DFT results

According to r2SCAN+D3(BJ), monoclinic gold(III) chloride (P2_1/c, no. 14) has a first-shell Cl bond distance (max.) of 2.355 Å.